Li2Zr2N3 (R-3m, no. 166)
functional: r2SCAN+rVV10
cell volume V (hexagonal axes, Z = 3): 222.4 Å³

CuPt-ordered Ga2PAs
functional: PBEsol
cell volume V (hexagonal axes): 256.2 Å³
number of formula units Z: 3
volume per atom: 21.35 Å³

InTaCl3 (R3, no. 146)
functional: r2SCAN
cell volume V (hexagonal axes, Z = 18): 2452 Å³

MgSiS3 (C2/c)
functional: SevenNet-l3i5 (machine-learned potential)
cell volume V (40 atoms): 815.1 Å³

monoclinic HfO2 (P21/c)
functional: r2SCAN
cell volume V: 137.0 Å³
number of formula units Z: 4

TaNbO5 (Pmc2_1, no. 26)
functional: PBEsol
cell volume V (14 atoms): 242.1 Å³

SrTaIr (P4/nmm, no. 129)
functional: LDA
cell volume V (Z = 2): 145.2 Å³

Ti5Pb3 (Cmcm)
functional: r2SCAN
cell volume V (32 atoms): 640.6 Å³

Na6PbO5 (I4mm, no. 107)
functional: r2SCAN
cell volume V: 328.3 Å³
number of atoms in the cell: 24

Li6MgBr6Cl2 (Fm-3m, no. 225)
functional: r2SCAN
cell volume V (Z = 4): 1259 Å³

trigonal selenium (P3_221, no. 154)
functional: PET-OMat-S+D3(BJ) (machine-learned potential)
cell volume V (3 atoms): 75.90 Å³

La2CuTi4O12 (Cmmm, no. 65)
functional: HSE06
cell volume V (Z = 2): 442.3 Å³
volume per atom: 11.64 Å³